- BaO₃Pd (P6₃mc): PBEsol+DMFT long-time d-shell moment in the paramagnet (maximum over sites) 0.018 μB, largest equal-time local magnetic moment of any d shell 1.109 μB
- MnNSSc (P4/mmm): PBEsol+DMFT long-time d-shell moment in the paramagnet (maximum over sites) 4.105 μB, largest equal-time local magnetic moment of any d shell 4.190 μB